DFT results

GaAlIn2Te3Se in Cm, no. 8 was studied in HSE06, where its mean bond length at the Se site for 2-fold coordination equals 2.423 Å and its mean bond length at the Te site for 2-fold coordination equals 2.634 Å.